First-principles data

Formula, Space group, Method, Result
YRh3SiB, P-6m2, r²SCAN, mean Bader charge on yttrium atoms 1.81 e; mean Bader charge on rhodium atoms -0.83 e; mean Bader charge on silicon atoms 0.79 e; mean Bader charge on boron atoms -0.13 e
Y2AgHg, #225, r²SCAN, mean Bader charge on yttrium atoms 1.64 e; mean Bader charge on silver atoms -1.44 e; mean Bader charge on mercury atoms -1.84 e
YbAuGaAl2, #107, r²SCAN, mean Bader charge on ytterbium atoms 1.46 e; mean Bader charge on gold atoms -2.65 e; mean Bader charge on gallium atoms -1.70 e; mean Bader charge on aluminum atoms 1.44 e
SrPd(PO4)2, #15, r²SCAN, mean Bader charge on strontium atoms 1.73 e; mean Bader charge on palladium atoms 1.68 e; mean Bader charge on phosphorus atoms 3.86 e; mean Bader charge on oxygen atoms -1.39 e
La2PtZnIn, #11, r²SCAN, mean Bader charge on lanthanum atoms 1.41 e; mean Bader charge on platinum atoms -1.44 e; mean Bader charge on zinc atoms -0.29 e; mean Bader charge on indium atoms -1.09 e
Rb6CrP4, #186, r²SCAN+rVV10, mean Bader charge on rubidium atoms 0.73 e; mean Bader charge on chromium atoms 0.95 e; mean Bader charge on phosphorus atoms -1.34 e
SrCaPCl, #156, r²SCAN+rVV10, mean Bader charge on strontium atoms 1.50 e; mean Bader charge on calcium atoms 1.45 e; mean Bader charge on phosphorus atoms -2.08 e; mean Bader charge on chlorine atoms -0.87 e
C18H17NO3S, P-1, r²SCAN+rVV10, mean Bader charge on carbon atoms 0.19 e; mean Bader charge on hydrogen atoms 0.08 e; mean Bader charge on oxygen atoms -1.18 e; mean Bader charge on nitrogen atoms -1.31 e; mean Bader charge on sulfur atoms 0.07 e